r2SCAN predicts that As$_{4}$Ca$_{2}$Pd$_{3}$Pt (P$\bar{4}$m2, No. 115) has a unit cell volume of 191.3 Å³ and a number of formula units Z of 1.
r2SCAN+rVV10 gives S$_{2}$SbTl (P2/c, No. 13) a unit-cell volume (8 atoms) of 214.7 Å³.
r2SCAN+U predicts that Fe$_{2}$O$_{4}$Zn (R$\bar{3}$, No. 148) has a unit cell volume (hexagonal axes) of 1715 Å³ and a number of formula units Z of 18.
r2SCAN gives Rh$_{2}$ScSi$_{2}$ (I4/mmm, No. 139) a volume of the unit cell of 153.8 Å³ and a number of formula units Z of 2.